compound	space group	system	functional	remark	result
GeSCl	Cm	-	r²SCAN with spin–orbit coupling	-	spin-orbit-induced spin splitting in the valence band 11 meV; spin splitting Δ_CB 0.00 meV
RbMnAs	P4/nmm	-	r²SCAN+rVV10 shifted to the HSE06 gap	-	index of refraction at 589 nm for light polarized perpendicular to the c-axis 3.41; n (E ∥ c, λ = 589 nm) 3.02
Zr3Ni2	Immm	-	DFT-r2SCAN	-	ε″ (interband, 3 eV) 15; ε″ (interband, 5 eV) 7.5
Li2ReF6	P4_2/mnm	-	DFT-r2SCAN	-	lithium electric field gradient (V_zz) -0.03 ×10²¹ V/m²; EFG asymmetry parameter η at the Li site 0.41; magnitude of the Li quadrupole coupling constant 0.029 MHz; maximum lithium nuclear quadrupole resonance (NQR) frequency 0.015 MHz; rhenium electric field gradient (V_zz) 7.88 ×10²¹ V/m²; EFG asymmetry parameter η at the Re site 0.80
CuAlSiSe4	I-4	holes	HSE06 with spin–orbit coupling	-	Seebeck coefficient α for a doping density of 1e+18/cm³ at 600 K 773 μV/K; Seebeck coefficient α for a doping density of 1e+19/cm³ at 600 K 575 μV/K; Seebeck coefficient α for a doping density of 1e+20/cm³ at 600 K 377 μV/K; Seebeck coefficient α for a doping density of 1e+21/cm³ at 600 K 186 μV/K
Pd14CuAs	Amm2	-	DFT-r2SCAN	-	computed electronic band gap 0.00 eV
cubic VN(100) grown on cubic NiAl(110)	-	-	r²SCAN+rVV10	-	interface separation energy 1.77 J/m2; smallest cross-interface atomic separation 1.93 Å; contact potential difference -1.15 eV
TiPt3Ag2	Cmmm	-	BEEF-vdW	-	E_form -0.37 eV/atom
AuBe	P213	-	DFT-r2SCAN	-	real part of the dielectric function at 633 nm -13; imaginary part of the dielectric function at 633 nm 17
La2Ge2VN5	C2	-	DFT-r2SCAN	-	E_form -0.85 eV/atom
BaPtZnIn	R3m	-	DFT-HSE06	-	lowest zone-centre optic mode frequency (negative when imaginary) 58.72 cm⁻¹
MnCoSe2	P-4m2	-	rVV10	doubtful	lattice parameter a 3.766 Å; c-axis lattice parameter 5.568 Å; crystallographic density D_x 5.715 g/cm³; mean distance to the closest neighbouring atom 2.391 Å